DFT results

* Y12Co6Ga (Im-3): r2SCAN conventional cell volume (Z = 2) 907.8 Å³, volume per atom 23.89 Å³